Computed values

tetragonal TiHfSr3O7 (space group I4mm)
functional: PBEsol
unit cell volume (Z = 2): 328.5 Å³

Sr5Ca24 (space group I-43m)
functional: r2SCAN
unit cell volume (58 atoms): 2662 Å³

tetragonal SnZrSr2O6 (space group I4/m)
functional: r2SCAN
unit cell volume (20 atoms): 273.0 Å³

monoclinic Ni5Si (space group C2/m)
functional: SevenNet-l3i5 (machine-learned potential)
unit cell volume: 128.9 Å³
number of formula units Z: 2
volume per atom: 10.75 Å³